[PET-OMat-S (machine-learned potential)] Pt2Mo-type MoNi2 (Immm): volume of the unit cell (6 atoms) = 73.62 Å³, volume per atom = 12.27 Å³